Calculated properties

r²SCAN+rVV10 predicts that BiAc$_2$Rb$_3$Se$_6$ [C2/m] has a hull distance of 7 meV atom⁻¹, a cohesive energy of 4.10 eV atom⁻¹, a ρ$_{calc}$ of 5.59 g/cm³ and a SOC-corrected formation energy of -1.666 eV atom⁻¹. r²SCAN + spin-orbit coupling predicts that CuTaF6 [R-3] (remark: The undoped crystal's own electrons and holes change the coefficient by 10 μV/K or more up to 10¹⁹ per cm³ at 900 K, and the second set's often at heavier doping and lower temperature too. Those values hang on the gap, and on giving electrons and holes the same relaxation time. r2SCAN usually makes a gap too narrow. HSE06 gives these bands a gap of 2.69 eV; The holes are so heavy that they may hop rather than move in bands, which the calculation assumes) has an undoped conductivity σ along lattice vector a divided by scattering time τ at 600 K of 0.00018 ×10¹⁸ per Ω m s, an undoped conductivity σ along lattice vector a divided by scattering time τ at 900 K of 0.011 ×10¹⁸ per Ω m s, a σ$_c$/τ (undoped, 600 K) of 0.00015 ×10¹⁸ per Ω m s and a σ$_c$/τ (undoped, 900 K) of 0.0093 ×10¹⁸ per Ω m s. HISS+SOC predicts that the AgMgRbTe$_2$ (100) surface [I$\bar{4}$m2] (6.7 Å film) has an E$_{vac}$ − E$_{VBM}$ of 4.2 eV. r²SCAN gives Zr3Fe8Ge [R3m] a magnetization M of 1.3 μ_B/atom. r²SCAN+rVV10 gives Ac$_3$O$_4$ [I$\bar{4}$3d] a ρ$_{calc}$ of 10.40 g/cm³, an energy above the convex hull of competing phases of 251 meV atom⁻¹, a cohesive energy of 6.48 eV atom⁻¹ and a DOS at the Fermi level of 0.63 per eV per atom. r²SCAN predicts that the Ti$_8$Ge$_{15}$RuO$_{48}$ (1$\bar{1}$0) surface [P1] has a surface energy γ of 0.7 J m-2. r²SCAN predicts that AuCu3-type Ir$_3$U has a spontaneous magnetization of 0.093 T and a spin polarization P at the Fermi energy of 45 %. r²SCAN+U gives the (001) surface of CuAs2O6 [C2/m] a surface energy γ of 0.7 J m-2. r²SCAN predicts that GaZn$_5$Ni$_6$ [P2/m] has a second-order elastic constant C$_{11}$ of 305 GPa, a second-order elastic constant C$_{12}$ of 131 GPa, a second-order elastic constant C$_{13}$ of 79.0 GPa, a second-order elastic constant C$_{22}$ of 266 GPa, a second-order elastic constant C$_{23}$ of 119 GPa and a second-order elastic constant C$_{33}$ of 315 GPa. r²SCAN+rVV10 gives the (10-14) surface of KNO3 [R-3c] an E$_{vac}$ − E$_{VBM}$ of 5.3 eV. MACE-MPA-0 (machine-learned potential) gives CdB$_2$O$_4$ [Cccm] a mean atomic volume of 10 Å³/atom. r²SCAN predicts that In$_6$Cu$_6$Y [Immm] has an unscreened intraband plasma energy of 5.26 eV, a minimum unscreened plasma energy over polarizations of 4.95 eV, a position of the lowest plasmon resonance of 12.40 eV, an α$_s$ (opaque sample) of 34 %, a visible light transmittance of a 10 nm film of 15 % and a width of the hyperbolic region of 0.00 eV. r²SCAN shifted to the HSE06 gap + spin-orbit coupling predicts that RbIF$_2$ [R$\bar{3}$m] has a lowest photon energy with direct absorption coefficient α$_{dir}$ ≥ 1 μm⁻¹ of 5.80 eV, a computed absorption onset relative to the band gap of 2.58 eV, a lowest photon energy with direct absorption coefficient α$_{dir}$ ≥ 10 μm⁻¹ of 6.56 eV, a direct absorption coefficient at 589 nm of 0.00 per μm and a photovoltaic efficiency limit of a 0.5 μm film from direct optical transitions of 0.1 %. r²SCAN predicts that a neutral Si vacancy in CoNi3Si4 [P21/m] (site 2e at 0.18 0.25 0.46, Si-rich) has a defect formation energy of 2.0 eV. r²SCAN gives ScIr4Sn6 [I-42m] a bulk modulus B of 140 GPa. r²SCAN predicts that NbAm$_3$O$_7$ [P$\bar{1}$] has a total spin magnetic moment with spin-orbit coupling of 17.52 μB per formula unit.